r²SCAN gives Ba2MgSeO6 [Fm-3m] a CBM effective mass of 0.35 m₀.

r²SCAN gives rhombohedral silver bismuth rhodium oxide AgBi2RhO6 [R3] a V_zz at the Ag nucleus of 4.92 ×10²¹ V/m², an electric field gradient asymmetry η at the silver nucleus of 0.00, a V_zz at the Rh nucleus of 0.43 ×10²¹ V/m² and an electric field gradient asymmetry η at the rhodium nucleus of 0.00.

r²SCAN gives orthorhombic CaFeIr intermetallic [Imma] a net magnetic moment μ of 0.00 μ_B/atom.

r²SCAN gives orthorhombic YIrAl intermetallic [Pnma] a V/N of 19.1 A^3/atom.

r2SCAN+U predicts that hexagonal cobalt gold oxide CoAuO2 [P63/mmc] has a second-order elastic constant C11 of 335 GPa, a second-order elastic constant C12 of 118 GPa, a second-order elastic constant C13 of 138 GPa, a second-order elastic constant C33 of 487 GPa and a second-order elastic constant C44 of 39.3 GPa.

r²SCAN predicts that orthorhombic Hf6NbIr5 intermetallic [Cmmm] has a reflectivity at 450 nm of 50 %, a reflectivity at 550 nm of 54 %, a reflectivity at 633 nm of 55 % and a reflectivity at 650 nm of 55 %.

WC gives monoclinic BaAsBS4 [C2/m] a CBM effective mass of 0.64 m₀.

r²SCAN gives trigonal iron cobalt silicide Fe4CoSi [P3m1] a modulus of elasticity in shear of 79 GPa and an elastic modulus of 207 GPa.

r²SCAN predicts that tetragonal copper zinc gallium sulfide CuZn2GaS4 [I-4] has a net magnetic moment μ of 0.00 μ_B/atom.

r2SCAN+rVV10 gives rhombohedral Ti2O3(11-20)/cubic TiC(100) a work of separation of 2.50 J/m2, a shortest nearest-neighbor distance across the interface of 2.02 Å and a V_CPD of -0.918 eV.

revTPSS gives orthorhombic tungsten iron cobalt phosphide WFe2CoP2 [Pmn21] a V/N of 11.2 A^3/atom.

r2SCAN+rVV10 gives monoclinic TiS2Cl2 [C2/m] a CBM effective mass of 4.00 m₀.

r2SCAN+rVV10 shifted to the HSE06 gap gives orthorhombic thallium protactinium selenide Tl2Pa2Se5 [Cmce] a long-wavelength limit of the optical refractive index n_∞ of 3.09, a high-frequency dielectric constant ε_∞ of 9.58, an optical constant n at 589 nm of 3.11, a Δn (long-wavelength limit) of 0.384, a refractive-index anisotropy at 589 nm of 0.051 and a direct absorption edge (α = 1 μm⁻¹) of 1.23 eV.

SCAN+rVV10 gives triclinic C12H10Cl2ZnN2O4 [P-1] a calculated electronic band gap of 2.62 eV.

PET-MAD-S 1.6 (machine-learned potential) predicts that tetragonal Rh2Pt3 intermetallic [I4/mmm] has a G_Hill of 81.38 GPa, a VRH Young's modulus of 218.5 GPa, an elastic tensor component C11 of 340.0 GPa, an elastic tensor component C12 of 166.5 GPa, an elastic tensor component C13 of 187.5 GPa and an elastic tensor component C33 of 316.3 GPa.

r2SCAN with HSE06 band edges gives antisite Al on the Cu sublattice (AlCu) in monoclinic Cu2Al2SeS3 [C2] (in the growth regime where the defect forms most readily) a formation energy with the Fermi level at midgap of 1.90 eV.

r2SCAN + SOC predicts that monoclinic Mn(C4H4N2)2(SeCN)2 [C2/m] has a magnetocrystalline anisotropy K of 0.041 MJ/m³ and a magnetocrystalline anisotropy energy of 0.085 meV per magnetic atom.

r²SCAN predicts that monoclinic ruthenium germanide RuGe2 [C2/m] (under an applied pressure of 5 GPa) has a lowest optical-branch frequency at the BZ center (negative for an imaginary mode) of 130.0 cm-1.

r²SCAN gives tetragonal TaMo2 intermetallic [I4/mmm] an average Ta Bader charge of 0.58 e and an average Mo Bader charge of -0.29 e.

HSE gives the orthorhombic cesium aluminum chloride CsAlCl4(001) surface [Pnma] (top layer Cl, then Cl and CsCl2, from the bulk band edges) a surface electron affinity of 1.72 eV.

r2SCAN+rVV10 predicts that trigonal sodium lithium antimonide Na3Li3Sb2 [P-3m1] has a V/N of 23.9 A^3/atom.

HSE gives Y4Zr3O12 [P-1] a calculated direct band gap of 5.96 eV and a calculated fundamental gap including spin–orbit effects of 5.83 eV.

r²SCAN gives GdRuC2 [Cmcm] a Ru quadrupolar coupling constant C_Q (absolute value) of 95.9 MHz, a highest zero-field quadrupole resonance frequency of the Ru nuclei of 26.1 MHz, a V_zz at the C nucleus of -2.55 ×10²¹ V/m² and an electric field gradient asymmetry η at the carbon nucleus of 0.53.

r2SCAN+rVV10 predicts that monoclinic Al(OH)2Cl·2H2O [C2/c] has a mean Bader atomic volume of aluminum of 3.1 Å^3, a mean Bader atomic volume of oxygen of 16.3 Å^3, a mean Bader atomic volume of hydrogen of 2.1 Å^3 and a mean Bader atomic volume of chlorine of 34.4 Å^3.